Calculated properties

According to PBEsol, ordered K0.5Na0.5MgGe2O5F (C2/m, No. 12) has a volume of the unit cell (40 atoms) of 542.1 Å³. According to MACE-MPA-0 (machine-learned potential), NaBiS2 (sodium bismuth sulfide) (Fddd, No. 70) has a volume of the unit cell of 768.5 Å³ and a number of atoms in the cell of 32. According to PET-OMAD-S (machine-learned potential), Al4PAs3 (Amm2, No. 38) has a volume of the unit cell of 356.0 Å³ and a number of formula units Z of 2. According to LDA, LaSbO4 (Cmmm, No. 65) has a volume of the unit cell (12 atoms) of 172.6 Å³ and a volume per atom of 14.38 Å³. According to PET-MAD-S 1.6 (machine-learned potential), Sr2Cl2BrI (R3m, No. 160) has a volume of the unit cell (hexagonal axes) of 620.0 Å³ and a number of formula units Z of 3. According to r²SCAN+D4, SBr2 (R-3, No. 148) has a volume of the unit cell (hexagonal axes) of 1666 Å³, a number of formula units Z of 18 and a volume per atom of 30.86 Å³. At the SevenNet-l3i5 (machine-learned potential) level, Ti2Pt2GeSi (R3m, No. 160) shows a volume of the unit cell (hexagonal axes) of 629.6 Å³ and a number of formula units Z of 6. According to PBEsol, Ti2TaGe6 (titanium tantalum germanide) (C222, No. 21) has a volume of the unit cell of 280.1 Å³ and a number of atoms in the cell of 18.